Calculated properties

orthorhombic TaW$_6$Mo$_5$ in Immm, #71 by r²SCAN -> elastic constant (C11) 469 GPa, elastic constant (C12) 181 GPa, elastic constant (C13) 221 GPa, elastic constant (C22) 515 GPa, elastic constant (C23) 178 GPa, elastic constant (C33) 473 GPa
monoclinic Y$_6$Sb$_5$Te in C2/m, #12 by r2SCAN+rVV10 -> elastic constant (C44) 57.9 GPa, elastic constant (C55) 57.8 GPa, elastic constant (C66) 43.3 GPa, elastic constant (C15) -20.5 GPa, elastic constant (C25) 20.3 GPa, elastic constant (C35) -0.1 GPa
orthorhombic LuPt$_2$Si in Pnma, #62 by r²SCAN -> elastic constant (C44) 54.7 GPa, elastic constant (C55) 76.7 GPa, elastic constant (C66) 52.1 GPa
tetragonal Sr$_2$Au$_3$InGe$_4$ in P-4m2, #115 by r²SCAN -> elastic constant (C11) 103 GPa, elastic constant (C12) 50.7 GPa, elastic constant (C13) 63.6 GPa, elastic constant (C33) 117 GPa, elastic constant (C66) 26.1 GPa
triclinic Lu$_2$Co(SO$_4$)$_2$(TeO$_3$)$_2$ in P-1, #2 by r2SCAN+U -> elastic constant (C45) -2.2 GPa, elastic constant (C46) -7.3 GPa, elastic constant (C56) 0.9 GPa
orthorhombic CoGaAl in Pnma, #62 by r²SCAN -> elastic constant (C44) 61.4 GPa, elastic constant (C55) 98.5 GPa, elastic constant (C66) 66.1 GPa
tetragonal Ti$_4$CuZn$_3$ in P4/mmm, #123 by r²SCAN -> elastic constant (C11) 171 GPa, elastic constant (C12) 84.8 GPa, elastic constant (C13) 100 GPa, elastic constant (C33) 168 GPa, elastic constant (C44) 107 GPa, elastic constant (C66) 69.1 GPa
Sc4Mg5Pd2 in P2/m by r²SCAN -> elastic constant (C46) -2.4 GPa
orthorhombic Ca$_2$Fe$_2$Co$_3$C$_4$ in Fmmm, #69 by r²SCAN -> elastic constant (C44) 105 GPa, elastic constant (C55) 129 GPa, elastic constant (C66) 73.9 GPa
hexagonal BaCa$_2$Ga$_2$Al$_3$ in P6$_3$/mmc, #194 by r²SCAN -> elastic constant (C11) 95.2 GPa, elastic constant (C12) 27.0 GPa, elastic constant (C13) 25.3 GPa, elastic constant (C33) 93.5 GPa, elastic constant (C44) 37.7 GPa
monoclinic CaAgNiF$_6$ in C2/c, #15 by r2SCAN+U -> elastic constant (C44) 29.2 GPa, elastic constant (C55) 30.0 GPa, elastic constant (C66) 26.0 GPa, elastic constant (C15) 5.0 GPa, elastic constant (C25) 2.0 GPa, elastic constant (C35) 6.3 GPa
MgGa6Al3 in P21/m by r²SCAN -> elastic constant (C44) 19.7 GPa, elastic constant (C55) 10.3 GPa, elastic constant (C66) 13.3 GPa, elastic constant (C15) 3.8 GPa, elastic constant (C25) -0.9 GPa, elastic constant (C35) -0.5 GPa
Y2Pd3GaSi4 in P-4m2 by r²SCAN -> elastic constant (C11) 183 GPa, elastic constant (C12) 74.5 GPa, elastic constant (C13) 128 GPa, elastic constant (C33) 162 GPa, elastic constant (C44) 48.8 GPa, elastic constant (C66) 51.5 GPa
Mg6IrBi2 in P-62m by r²SCAN -> elastic constant (C11) 64.2 GPa, elastic constant (C12) 33.7 GPa, elastic constant (C13) 49.2 GPa, elastic constant (C33) 55.3 GPa, elastic constant (C44) 13.7 GPa
monoclinic HfTi$_2$TaN$_4$ in P2/m, #10 by r²SCAN -> elastic constant (C46) 50.5 GPa
monoclinic Na$_2$Si$_3$O$_7$·H$_2$O in P2$_1$/c, #14 by r²SCAN -> elastic constant (C44) 32.7 GPa, elastic constant (C55) 36.9 GPa, elastic constant (C66) 28.7 GPa, elastic constant (C15) 3.8 GPa, elastic constant (C25) -1.2 GPa, elastic constant (C35) -10.8 GPa
CaBi6V4O20 in P-1 by r²SCAN -> elastic constant (C45) 10.3 GPa, elastic constant (C46) 3.0 GPa, elastic constant (C56) 7.4 GPa
Ag2Se in P212121 by r²SCAN -> elastic constant (C44) 14.6 GPa, elastic constant (C55) 17.6 GPa, elastic constant (C66) 18.3 GPa
monoclinic Sr$_2$(O$_2$)F$_2$ in C2/m, #12 by r²SCAN -> elastic constant (C44) 43.3 GPa, elastic constant (C55) 35.8 GPa, elastic constant (C66) 32.7 GPa, elastic constant (C15) 4.9 GPa, elastic constant (C25) -3.0 GPa, elastic constant (C35) 7.2 GPa
Zr3Ru2Zn in P4/mmm by r²SCAN -> elastic constant (C11) 291 GPa, elastic constant (C12) 95.8 GPa, elastic constant (C13) 111 GPa, elastic constant (C33) 225 GPa, elastic constant (C44) 70.8 GPa, elastic constant (C66) 73.5 GPa
triclinic Ca$_2$V$_2$O$_7$ (calcium pyrovanadate) in P-1, #2 by r²SCAN -> elastic constant (C24) 3.1 GPa, elastic constant (C25) -3.1 GPa, elastic constant (C26) -20.7 GPa, elastic constant (C34) -2.7 GPa, elastic constant (C35) 2.9 GPa, elastic constant (C36) -16.5 GPa
monoclinic KCdB$_3$O$_6$ in C2/c, #15 by r²SCAN -> elastic constant (C11) 93.6 GPa, elastic constant (C12) 51.1 GPa, elastic constant (C13) 27.0 GPa, elastic constant (C22) 98.2 GPa, elastic constant (C23) 26.7 GPa, elastic constant (C33) 47.3 GPa
rhombohedral MgCrTi(PO$_4$)$_3$ in R3c, #161 by r2SCAN+U and HSE06 -> elastic constant (C11) 258 GPa, elastic constant (C12) 115 GPa, elastic constant (C13) 85.4 GPa, elastic constant (C33) 206 GPa, elastic constant (C44) 68.2 GPa, elastic constant (C14) -2.2 GPa
orthorhombic Y$_2$CoGe$_4$ in Amm2, #38 by r²SCAN -> elastic constant (C44) 54.7 GPa, elastic constant (C55) 59.3 GPa, elastic constant (C66) 56.5 GPa
triclinic C$_{16}$H$_{18}$N$_2$O$_9$ in P1, #1 by r2SCAN+rVV10 -> elastic constant (C11) 16.6 GPa, elastic constant (C12) 11.7 GPa, elastic constant (C13) 8.7 GPa, elastic constant (C22) 39.4 GPa, elastic constant (C23) 13.4 GPa, elastic constant (C33) 56.5 GPa
rocksalt praseodymium(III) nitride in Fm-3m, #225 by r²SCAN -> elastic constant (C11) 283 GPa, elastic constant (C12) 72.1 GPa, elastic constant (C44) 92.5 GPa
MnSeS in R3m by r2SCAN+rVV10 -> elastic constant (C11) 121 GPa, elastic constant (C12) 24.9 GPa, elastic constant (C13) 12.6 GPa, elastic constant (C33) 36.9 GPa, elastic constant (C44) 7.1 GPa, elastic constant (C14) -0.9 GPa
monoclinic Sc$_6$GeAs$_2$Se$_3$ in C2/m, #12 by r²SCAN -> elastic constant (C11) 185 GPa, elastic constant (C12) 34.5 GPa, elastic constant (C13) 36.9 GPa, elastic constant (C22) 161 GPa, elastic constant (C23) 65.5 GPa, elastic constant (C33) 155 GPa
monoclinic Sr$_3$Pd$_4$Zn$_2$ in C2/m, #12 by r²SCAN -> elastic constant (C44) 31.2 GPa, elastic constant (C55) 20.3 GPa, elastic constant (C66) 21.3 GPa, elastic constant (C15) -4.9 GPa, elastic constant (C25) 4.2 GPa, elastic constant (C35) 5.2 GPa
triclinic La$_4$Co$_3$MnO$_{12}$ in P-1, #2 by r2SCAN+U -> elastic constant (C44) 71.2 GPa, elastic constant (C55) 83.6 GPa, elastic constant (C66) 73.6 GPa, elastic constant (C14) 1.2 GPa, elastic constant (C15) -3.5 GPa, elastic constant (C16) 1.8 GPa
triclinic C$_{15}$H$_{12}$N$_6$OPbS$_2$ in P-1, #2 by r2SCAN+rVV10 -> elastic constant (C11) 20.7 GPa, elastic constant (C12) 9.3 GPa, elastic constant (C13) 13.3 GPa, elastic constant (C22) 25.3 GPa, elastic constant (C23) 16.1 GPa, elastic constant (C33) 29.7 GPa
monoclinic AgAu$_4$ in C2/m, #12 by r²SCAN -> elastic constant (C44) 29.2 GPa, elastic constant (C55) 25.2 GPa, elastic constant (C66) 16.3 GPa, elastic constant (C15) 0.0 GPa, elastic constant (C25) 8.1 GPa, elastic constant (C35) -10.4 GPa